DFT results

crystal  space group  case  experimental value  theory  result
orthorhombic Al<sub>2</sub>Ni<sub>3</sub>Si  Cmmm, orthorhombic  -  -  DFT-r2SCAN  energy above the convex hull 89 meV per atom; cohesive energy (E<sub>coh</sub>) 4.83 eV atom⁻¹; density of states at the Fermi level 0.35 per eV per atom; bare linear specific-heat coefficient γ<sub>b</sub> 4.98 mJ/(mol K²); ρ 6.23 g/cm³
cubic Pt<sub>6</sub>Cr<sub>2</sub>B  Fm-3m, cubic  -  -  DFT-r2SCAN  energy above the convex hull 33 meV per atom; cohesive energy (E<sub>coh</sub>) 5.59 eV atom⁻¹; density of states at the Fermi level 0.82 per eV per atom; bare linear specific-heat coefficient γ<sub>b</sub> 17.46 mJ/(mol K²); ρ 16.37 g/cm³; formation energy E<sub>f</sub> calculated with spin–orbit coupling (SOC) -0.313 eV atom⁻¹
rhombohedral ordered Y<sub>2</sub>ZnIn<sub>0.5</sub>Al<sub>0.5</sub>  R-3m, rhombohedral  -  -  DFT-r2SCAN  energy above the convex hull 20 meV per atom; cohesive energy (E<sub>coh</sub>) 3.64 eV atom⁻¹; density of states at the Fermi level 0.56 per eV per atom; bare linear specific-heat coefficient γ<sub>b</sub> 5.24 mJ/(mol K²); ρ 5.45 g/cm³
cubic Ni<sub>8</sub>N(111)  Fm-3m, cubic  film thickness 12.3 Å  -  PBEsol+DMFT  γ<sub>el</sub> 96.39 mJ/(mol K²)
orthorhombic BiSrO<sub>2</sub>I  Cmcm, orthorhombic  -  -  DFT-r2SCAN  molar heat capacity at constant volume at 50 K 43.5 J/(mol K); molar heat capacity at constant volume at 100 K 70.5 J/(mol K); molar heat capacity at constant volume at 200 K 99.0 J/(mol K); molar heat capacity at constant volume at 298 K 110.5 J/(mol K); molar heat capacity at constant volume at 600 K 120.5 J/(mol K); molar heat capacity at constant volume at 1000 K 123.0 J/(mol K)
full-Heusler Co<sub>2</sub>TiGe  -  -  -  PBEsol+DMFT  γ<sub>el</sub> 25.836 mJ/(mol K²)
D022 TaPd3  I4/mmm  -  -  DFT-r2SCAN  molar heat capacity at constant volume at 50 K 32.0 J/(mol K); molar heat capacity at constant volume at 100 K 70.4 J/(mol K); molar heat capacity at constant volume at 200 K 90.8 J/(mol K); molar heat capacity at constant volume at 298 K 95.6 J/(mol K); molar heat capacity at constant volume at 600 K 98.8 J/(mol K); molar heat capacity at constant volume at 1000 K 99.2 J/(mol K)
Zr5Bi2  C2/c  -  -  DFT-r2SCAN  energy above the convex hull 93 meV per atom; cohesive energy (E<sub>coh</sub>) 4.99 eV atom⁻¹; density of states at the Fermi level 0.89 per eV per atom; bare linear specific-heat coefficient γ<sub>b</sub> 14.70 mJ/(mol K²); ρ 8.81 g/cm³; formation energy E<sub>f</sub> calculated with spin–orbit coupling (SOC) -0.239 eV atom⁻¹
monoclinic ordered Sm<sub>2</sub>NiHf<sub>0.5</sub>Ti<sub>0.5</sub>O<sub>6</sub>  P2<sub>1</sub>/m, monoclinic  -  -  a learned potential, harmonic, at constant volume, without any electrons' part, on a structure that the potential relaxed and DFT didn't  constant-volume heat capacity C<sub>V</sub> at 298 K (MLIP, harmonic approximation) 200 J/(mol K)
monoclinic Al<sub>2</sub>Ti  P2/m, monoclinic  -  -  PBEsol+DMFT  γ<sub>el</sub> 3.189 mJ/(mol K²)
orthorhombic Sm<sub>2</sub>SiO<sub>4</sub>Se  Pbcm, orthorhombic  -  -  DFT-r2SCAN  molar heat capacity at constant volume at 50 K 33.6 J/(mol K); molar heat capacity at constant volume at 100 K 76.0 J/(mol K); molar heat capacity at constant volume at 200 K 124.8 J/(mol K); molar heat capacity at constant volume at 298 K 151.2 J/(mol K); molar heat capacity at constant volume at 600 K 182.4 J/(mol K); molar heat capacity at constant volume at 1000 K 192.8 J/(mol K)
tetragonal Ni<sub>3</sub>YSi  P4mm, tetragonal  -  -  DFT-r2SCAN  energy above the convex hull 62 meV per atom; cohesive energy (E<sub>coh</sub>) 5.12 eV atom⁻¹; density of states at the Fermi level 0.68 per eV per atom; bare linear specific-heat coefficient γ<sub>b</sub> 8.05 mJ/(mol K²); ρ 6.74 g/cm³
hexagonal ordered Ba<sub>0.5</sub>Sr<sub>0.5</sub>RuO<sub>3</sub>  P6<sub>3</sub>/mmc, hexagonal  2 GPa  -  PBEsol+DMFT  γ<sub>el</sub> 18.625 mJ/(mol K²)
monoclinic Rh<sub>3</sub>Co<sub>8</sub>  C2/m, monoclinic  -  -  PBEsol+DMFT  γ<sub>el</sub> 109.92 mJ/(mol K²)
eldfellite-type NaVS<sub>2</sub>O<sub>8</sub>  -  -  -  r²SCAN+U  molar heat capacity at constant volume at 50 K 36 J/(mol K); molar heat capacity at constant volume at 100 K 88 J/(mol K); molar heat capacity at constant volume at 200 K 154 J/(mol K); molar heat capacity at constant volume at 298 K 194 J/(mol K); molar heat capacity at constant volume at 600 K 257 J/(mol K); molar heat capacity at constant volume at 1000 K 282 J/(mol K)
hexagonal Al<sub>2</sub>NbZr<sub>3</sub>C<sub>2</sub>  P-6m2, hexagonal  -  -  PBEsol+DMFT  γ<sub>el</sub> 6.104 mJ/(mol K²)
Ca2AgZn3Sn4  P-4m2  -  -  DFT-r2SCAN  energy above the convex hull 50 meV per atom; cohesive energy (E<sub>coh</sub>) 2.76 eV atom⁻¹; density of states at the Fermi level 0.25 per eV per atom; bare linear specific-heat coefficient γ<sub>b</sub> 5.8 mJ/(mol K²); ρ 6.05 g/cm³; formation energy E<sub>f</sub> calculated with spin–orbit coupling (SOC) -0.315 eV atom⁻¹
monoclinic CuLi<sub>2</sub>As<sub>2</sub>  C2/m, monoclinic  -  -  DFT-r2SCAN  energy above the convex hull 7 meV per atom; cohesive energy (E<sub>coh</sub>) 3.04 eV atom⁻¹; density of states at the Fermi level 0.23 per eV per atom; bare linear specific-heat coefficient γ<sub>b</sub> 2.70 mJ/(mol K²); ρ 4.55 g/cm³
rhombohedral Au<sub>3</sub>Rb<sub>6</sub>O  R-3, rhombohedral  -  -  DFT-r2SCAN  energy above the convex hull 50 meV per atom; cohesive energy (E<sub>coh</sub>) 2.23 eV atom⁻¹; density of states at the Fermi level 0.37 per eV per atom; bare linear specific-heat coefficient γ<sub>b</sub> 8.6 mJ/(mol K²); ρ 4.42 g/cm³; formation energy E<sub>f</sub> calculated with spin–orbit coupling (SOC) -0.438 eV atom⁻¹
2H-NbSe<sub>2</sub>  P6<sub>3</sub>/mmc, hexagonal  -  Sommerfeld coefficient 20.49 mJ/(mol K²), density 6.28 g/cm³  r²SCAN+rVV10  energy above the convex hull 0.0 meV per atom; cohesive energy (E<sub>coh</sub>) 5.07 eV atom⁻¹; density of states at the Fermi level 0.33 per eV per atom; bare linear specific-heat coefficient γ<sub>b</sub> 2.34 mJ/(mol K²); ρ 6.21 g/cm³
cubic GaNiMn<sub>6</sub>N<sub>2</sub>  Fm-3m, cubic  -  -  DFT-r2SCAN  energy above the convex hull 23 meV per atom; cohesive energy (E<sub>coh</sub>) 4.04 eV atom⁻¹; density of states at the Fermi level 0.28 per eV per atom; bare linear specific-heat coefficient γ<sub>b</sub> 6.7 mJ/(mol K²); ρ 6.67 g/cm³
tetragonal Sn<sub>2</sub>Pd<sub>9</sub>Hf  P4/mmm, tetragonal  -  -  DFT-r2SCAN  energy above the convex hull 0.0 meV per atom; cohesive energy (E<sub>coh</sub>) 4.78 eV atom⁻¹; density of states at the Fermi level 0.18 per eV per atom; bare linear specific-heat coefficient γ<sub>b</sub> 5.0 mJ/(mol K²); ρ 11.92 g/cm³; formation energy E<sub>f</sub> calculated with spin–orbit coupling (SOC) -0.631 eV atom⁻¹
hexagonal PdPt  P6<sub>3</sub>/mmc, hexagonal  same cell size and shape as PtAu  -  PBEsol+DMFT  γ<sub>el</sub> 9.710 mJ/(mol K²)
tetragonal Ga<sub>3</sub>Ag<sub>4</sub>Ba<sub>2</sub>Ge  P-4m2, tetragonal  -  -  DFT-r2SCAN  energy above the convex hull 91 meV per atom; cohesive energy (E<sub>coh</sub>) 3.09 eV atom⁻¹; density of states at the Fermi level 0.59 per eV per atom; bare linear specific-heat coefficient γ<sub>b</sub> 13.8 mJ/(mol K²); ρ 6.99 g/cm³
bromellite (BeO)  -  -  linear thermal expansion coefficient 9 10⁻⁶/K (wurtzite, ceramic), Grüneisen parameter 1.27 (bromellite, 298 K), heat capacity 26 J/(mol K) (ceramic, 300 K, 99.5% BeO), standard entropy 3.37 cal/(mol K) (bromellite, 298 K)  DFT-PBEsol  linear CTE α<sub>avg</sub> (300 K) 4.256 10⁻⁶/K; heat-capacity-weighted average of the mode Grüneisen parameters at 300 K 0.892; isobaric heat capacity at 300 K 25.90 J/(mol K); 298.15 K entropy 14.164 J/(mol K)
rhombohedral Mn<sub>2</sub>Zr  R-3m, rhombohedral  -  -  DFT-r2SCAN  energy above the convex hull 34 meV per atom; cohesive energy (E<sub>coh</sub>) 4.19 eV atom⁻¹; density of states at the Fermi level 0.80 per eV per atom; bare linear specific-heat coefficient γ<sub>b</sub> 5.64 mJ/(mol K²); ρ 6.72 g/cm³
tetragonal Co<sub>2</sub>NpGe<sub>2</sub>  I4/mmm, tetragonal  -  -  DFT-r2SCAN  energy above the convex hull 0.0 meV per atom; cohesive energy (E<sub>coh</sub>) 4.76 eV atom⁻¹; density of states at the Fermi level 0.51 per eV per atom; bare linear specific-heat coefficient γ<sub>b</sub> 6.00 mJ/(mol K²); ρ 10.22 g/cm³; formation energy E<sub>f</sub> calculated with spin–orbit coupling (SOC) -0.426 eV atom⁻¹
triclinic Al<sub>2</sub>Ga<sub>5</sub>Mg<sub>2</sub>  P-1, triclinic  -  -  DFT-r2SCAN  energy above the convex hull 145 meV per atom; cohesive energy (E<sub>coh</sub>) 2.72 eV atom⁻¹; density of states at the Fermi level 0.34 per eV per atom; bare linear specific-heat coefficient γ<sub>b</sub> 7.11 mJ/(mol K²); ρ 4.43 g/cm³
CaYCuZn  F-43m  -  -  DFT-r2SCAN  energy above the convex hull 73 meV per atom; cohesive energy (E<sub>coh</sub>) 3.08 eV atom⁻¹; density of states at the Fermi level 0.66 per eV per atom; bare linear specific-heat coefficient γ<sub>b</sub> 6.20 mJ/(mol K²); ρ 4.85 g/cm³
Cs2CaThTe4  P2/m  -  -  r²SCAN+rVV10  lattice vibrational entropy at 50 K 85.6 J/(mol K); lattice vibrational entropy at 100 K 188.8 J/(mol K); lattice vibrational entropy at 200 K 316.0 J/(mol K); lattice vibrational entropy at 298 K 393.6 J/(mol K); lattice vibrational entropy at 600 K 532.0 J/(mol K); lattice vibrational entropy at 1000 K 633.6 J/(mol K)
tetragonal MoSrNO<sub>2</sub>  P4/mmm, tetragonal  -  -  PBEsol+DMFT  γ<sub>el</sub> 3.515 mJ/(mol K²)
hexagonal Al<sub>3</sub>In<sub>2</sub>RhY<sub>3</sub>  P-62m, hexagonal  -  -  DFT-r2SCAN  energy above the convex hull 15 meV per atom; cohesive energy (E<sub>coh</sub>) 4.45 eV atom⁻¹; density of states at the Fermi level 0.32 per eV per atom; bare linear specific-heat coefficient γ<sub>b</sub> 6.75 mJ/(mol K²); ρ 5.76 g/cm³